Simulation summary

Formula	Symmetry	Case	Theory	COOH adsorption energy (r2SCAN) [eV]	HCOO adsorption energy (r2SCAN) [eV]	r2SCAN adsorption energy difference (COOH minus HCOO) [eV]
MnGa4	Im-3m	(110) surface	r²SCAN	-1.21	-2.34	1.128